Simulation summary

r²SCAN run on scandium gallium oxide Sc3GaO6 (space group Cmc21) finished: Frohlich coupling strength for holes = 2.93, E_bind of the hole polaron = 238 meV, polaron mass for holes = 3.2 m_e, ⟨ħω_LO⟩ = 78 meV